Crystal	Symmetry	Method	Electronic DOS at the Fermi energy [per eV per atom]
barium gold sulfide (Ba₂AuS₃)	Immm	r2SCAN+rVV10	0.073
Y₃MgCu₃ intermetallic	Cmcm	r2SCAN meta-GGA	0.79